Simulation summary

ordered Mg₀.₇₅Zn₀.₂₅O in Pm3̄m by G0W0@r2SCAN, before the exciton => calculated band gap by G0W0, before the exciton 5.14 eV
ZrSiO₄ (zirconium silicate) in I4₁/amd by G0W0@r2SCAN, before the exciton => calculated band gap by G0W0, before the exciton 7.30 eV